{"formula": "SrZnTe2", "sg": "P3m1", "xc": "r²SCAN", "total magnetic moment per formula unit [μ_B]": 0.00}
{"formula": "TaTeSe", "sg": "Cm, monoclinic", "xc": "r²SCAN+rVV10", "total magnetic moment per formula unit [μ_B]": 0.00}
{"formula": "Na2MgSiS4", "sg": "Pc", "xc": "GGA-PBEsol", "total magnetic moment per formula unit [μ_B]": 0.00}
{"formula": "Ni-Co-Pt compound Ni2Co5Pt3", "sg": "P3m1, trigonal", "xc": "GGA-PBE", "remark": "another spin order may be lower", "total magnetic moment per formula unit [μ_B]": 10.87}
{"formula": "BaCaB4C4", "sg": "P4/mbm, tetragonal", "xc": "r²SCAN", "total magnetic moment per formula unit [μ_B]": 0.00}
{"formula": "SrCaNi4O8 (strontium calcium nickel oxide)", "sg": "Pmmn, orthorhombic", "xc": "r²SCAN", "remark": "another spin order may be lower", "total magnetic moment per formula unit [μ_B]": 4.00}
{"formula": "rock-salt CsF", "xc": "r²SCAN", "total magnetic moment per formula unit [μ_B]": 0.00}
{"formula": "Na3Os2Sb5", "sg": "P-1", "xc": "r²SCAN", "total magnetic moment per formula unit [μ_B]": 0.00}